Simulation summary

akimotoite (MgSiO3) (R-3, No. 148), nickel dopant on a magnesium site by r2SCAN with HSE06 band edges -> ZPL position for hole capture by a center of charge -1 6.04 eV, E_rel (h⁺ capture at q = -1) 1.21 eV, mean energy of the phonons coupled to hole capture by a centre of charge -1 80 meV, lower limit of the Huang-Rhys parameter for hole capture at q = -1 15.2, crossing-point barrier for nonradiative multiphonon hole capture by the center in charge state -1 4.79 eV, luminescence band maximum for radiative capture of a hole by the defect with charge -1 4.82 eV
CaPtGa2 (Cmcm, No. 63) by r²SCAN -> largest phonon frequency in the Brillouin zone 243 cm-1, average phonon frequency 138 cm-1, Debye characteristic temperature from the first moment of the phonon spectrum 265 K, largest phonon band gap 0 cm-1, zero-point energy (ZPE) 25.7 meV atom⁻¹, cv at 298 K 0.255 kJ/(kg K)